NpH3CPO5 (space group P-1) was studied in HSE06, where its computed band-gap energy equals 3.7 eV.

Within r²SCAN, Sc₄YLiS₈ (space group R3m) is found to have a computed band-gap energy of 2.1 eV.

NaAsTe₂ (space group C2) was studied in HSE06, where its computed band-gap energy equals 1.0 eV.

Within r2SCAN+rVV10, W3C (space group Pnma) is found to have a computed band-gap energy of 0.0 eV.

magnesium hexafluorotitanate (space group Fm-3m) was studied in HSE06, where its computed band-gap energy equals 6.8 eV.

Within HSE06, BeLi₄Br₆ (space group Cc) is found to have a computed band-gap energy of 6.0 eV.

K3SmSb2O6 (space group P-3m1) was studied in HSE06 (remark: 4f levels left out), where its computed band-gap energy equals 3.9 eV.

Within PBEsol+D3(BJ), SnHgBa (space group P6₃/mmc) is found to have a computed band-gap energy of 0.0 eV.

cubic thallium(III) oxide was studied in r2SCAN+rVV10, corrected for spin-orbit coupling, where its computed band-gap energy equals 0.0 eV. As measured, it has a band gap of 1.4 eV.

CaV2O4 (space group P21/c) was studied in HSE06, where its computed band-gap energy equals 2.7 eV. In the lab, CaV2O4 (calcium ferrite type, Pnma) shows an optical gap of 0.07 eV (polycrystal, optical conductivity).

Within r²SCAN, Pt₂Pd₈Mn (space group C2/m) is found to have a computed band-gap energy of 0.0 eV.

AuBiOSe (space group P4/nmm) was studied in r2SCANh, where its computed band-gap energy equals 0.8 eV.